Simulation summary

Formula  Space group  Method  Result
L12 PtNi3  Pm-3m  PET-OMat-S (machine-learned potential)  unit cell volume (4 atoms) 48.44 Å³; volume per atom 12.11 Å³
LiBiO3  R-3  MACE-MPA-0 (machine-learned potential)  unit cell volume (hexagonal axes) 390.2 Å³; number of formula units Z 6; volume per atom 13.01 Å³
orthorhombic NbFeGa  Pnma  PBE  unit cell volume (Z = 4) 178.7 Å³
tetragonal ordered Cs0.5K0.5F  P4/mmm  PET-OMat-S (machine-learned potential)  unit cell volume (4 atoms) 99.56 Å³